SCAN predicts that RuCuAl2 (Fm-3m) has a density of states within about 0.2 eV of the Fermi level of 0.361 states/eV per atom and a mean Fermi velocity of 7.515 10⁵ m/s.